Calculated properties

formula, space group, functional, result
Sn3S2Se4, P3m1, r2SCAN+D3(BJ), unit cell volume (9 atoms) 226.4 Å³; volume per atom 25.16 Å³
Ti4Pt4In2BiSb, I-4, DFT-r2SCAN, unit cell volume (24 atoms) 483.3 Å³; volume per atom 20.14 Å³
sphalerite-type cadmium selenide, -, PET-OMAD-S (machine-learned potential), unit cell volume (Z = 4) 225.2 Å³
Zr4AuAsO2, P-6m2, DFT-PBEsol, unit cell volume 126.4 Å³; number of formula units Z 1; volume per atom 15.80 Å³